Cr5CoIr6 (Immm) by r²SCAN -> nearest-neighbour Co–Ir distance 2.61 Å, nearest-neighbour Cr–Ir distance 2.62 Å
barium zinc aluminum germanide BaZnAlGe2 (I-4m2) by r²SCAN -> nearest-neighbour Al–Ge distance 2.59 Å, nearest-neighbour Zn–Ge distance 2.59 Å, nearest-neighbour Ba–Ge distance 3.44 Å
Sr5Zn3 intermetallic (I4/mcm) by r²SCAN -> NN Zn–Zn separation 2.46 Å, nearest-neighbour Sr–Zn distance 3.34 Å
PtGeS (P213) by r²SCAN -> nearest-neighbour Ge–S distance 2.33 Å, nearest-neighbour Pt–Ge distance 2.46 Å
MgCoCm2O6 (P21/c) by r²SCAN+U -> nearest-neighbour Co–O distance 1.88 Å, nearest-neighbour Mg–O distance 2.04 Å, shortest Cm–O bond length 2.34 Å
AuCu3-type UGe3 (Pm-3m) by r²SCAN -> nearest-neighbour U–Ge distance 2.99 Å
cerium indium sulfide Ce2InS5 (Pbam) by r²SCAN -> nearest-neighbour In–S distance 2.60 Å, nearest-neighbour Ce–S distance 2.83 Å
titanium ruthenium silicide Ti3Ru4Si (R-3m) by r²SCAN -> nearest-neighbour Ti–Ru distance 2.57 Å, nearest-neighbour Ru–Si distance 2.62 Å
cesium potassium ruthenium chloride Cs2KRuCl6 (Fm-3m) by r²SCAN+rVV10 -> nearest-neighbour Ru–Cl distance 2.37 Å, nearest-neighbour K–Cl distance 2.92 Å, nearest-neighbour Cs–Cl distance 3.75 Å
Nd7Co6Al7 intermetallic (P4/mbm) by r²SCAN -> NN Co–Co separation 2.34 Å, nearest-neighbour Co–Al distance 2.51 Å, nearest-neighbour Nd–Co distance 2.64 Å, nearest-neighbour Nd–Al distance 3.02 Å
palladium rhodium telluride Pd3RhTe8 (C2/m) by r²SCAN+rVV10 -> nearest-neighbour Rh–Te distance 2.65 Å, nearest-neighbour Pd–Te distance 2.69 Å
CsIn2PuCl6 (C2) by r²SCAN+U -> nearest-neighbour Pu–Cl distance 2.72 Å, nearest-neighbour In–Cl distance 2.82 Å, nearest-neighbour Cs–Cl distance 3.41 Å
radium manganese niobium oxide Ra2MnNbO6 (I4/mmm) by r²SCAN+U -> nearest-neighbour Mn–O distance 1.96 Å, nearest-neighbour Nb–O distance 1.96 Å, nearest-neighbour Ra–O distance 2.83 Å
lanthanum copper silicide LaCu2Si2 (I4/mmm) by r²SCAN -> nearest-neighbour Cu–Si distance 2.42 Å, nearest-neighbour La–Si distance 3.18 Å
La2NiZn3 intermetallic (Pmm2) by r²SCAN -> nearest-neighbour Ni–Zn distance 2.54 Å, NN Zn–Zn separation 2.57 Å, nearest-neighbour La–Ni distance 3.02 Å, nearest-neighbour La–Zn distance 3.09 Å
cesium zinc plutonium telluride CsZnPuTe3 (Cmcm) by r²SCAN+rVV10 -> nearest-neighbour Zn–Te distance 2.64 Å, nearest-neighbour Pu–Te distance 3.12 Å, nearest-neighbour Cs–Te distance 3.80 Å
Rb3WI2F6 (C2/m) by r²SCAN+U -> nearest-neighbour W–F distance 1.89 Å, nearest-neighbour Rb–F distance 3.06 Å, nearest-neighbour Rb–I distance 3.44 Å
La2Pd2Cu intermetallic (Immm) by r²SCAN -> nearest-neighbour Pd–Cu distance 2.70 Å, nearest-neighbour La–Pd distance 2.98 Å
C5H5CuN6O (P21/c) by r²SCAN+rVV10 -> nearest-neighbour N–H distance 1.01 Å, nearest-neighbour C–H distance 1.08 Å, NN N–N separation 1.17 Å, nearest-neighbour C–O distance 1.24 Å, nearest-neighbour C–N distance 1.33 Å, nearest-neighbour Cu–N distance 1.93 Å
aluminum nitride (P42/mnm) by r²SCAN -> nearest-neighbour Al–N distance 1.86 Å
CeGa intermetallic (Cmcm) by r²SCAN -> NN Ga–Ga separation 2.59 Å, nearest-neighbour Ce–Ga distance 3.17 Å
rubidium nickel arsenide RbNi4As3 (P4/mmm) by r²SCAN -> nearest-neighbour Ni–As distance 2.33 Å, nearest-neighbour Rb–As distance 3.52 Å
Li4PmTb3Te8 (R-3m) by r²SCAN+rVV10 -> nearest-neighbour Li–Te distance 3.01 Å, nearest-neighbour Tb–Te distance 3.08 Å, nearest-neighbour Pm–Te distance 3.13 Å
niobium cobalt nitride Nb3Co3N (Fd-3m) by r²SCAN -> nearest-neighbour Nb–N distance 2.15 Å, NN Co–Co separation 2.41 Å
KSr2NpCl8 (Pmmm) by r²SCAN+rVV10 -> nearest-neighbour Np–Cl distance 2.82 Å, nearest-neighbour Sr–Cl distance 2.88 Å, nearest-neighbour K–Cl distance 3.07 Å
scandium uranium oxide ScU3O10 (P-1) by r²SCAN+U -> nearest-neighbour U–O distance 1.86 Å, nearest-neighbour Sc–O distance 2.03 Å
TaRuRh2 intermetallic (P4/mmm) by r²SCAN -> NN Rh–Rh separation 2.72 Å, nearest-neighbour Ta–Ru distance 2.72 Å
Li(NH3)BH4 (Pnma) by r²SCAN+rVV10 -> nearest-neighbour N–H distance 1.02 Å, nearest-neighbour B–H distance 1.22 Å, nearest-neighbour Li–H distance 1.96 Å
copper vanadium telluride CuVTe2 (P21/m) by r²SCAN -> NN Cu–Cu separation 2.58 Å, nearest-neighbour Cu–Te distance 2.60 Å, nearest-neighbour V–Te distance 2.68 Å
potassium cerium tin telluride K2CeSnTe4 (P2/m) by r²SCAN+rVV10 -> nearest-neighbour Sn–Te distance 3.12 Å, nearest-neighbour Ce–Te distance 3.16 Å, nearest-neighbour K–Te distance 3.49 Å
rubidium lead phosphide RbPbP (P3m1) by r²SCAN+rVV10 -> nearest-neighbour Pb–P distance 2.74 Å, nearest-neighbour Rb–P distance 3.28 Å
FeY2SbO7 (Imma) by r²SCAN+U -> nearest-neighbour Sb–O distance 1.96 Å, nearest-neighbour Fe–O distance 2.01 Å, nearest-neighbour Y–O distance 2.19 Å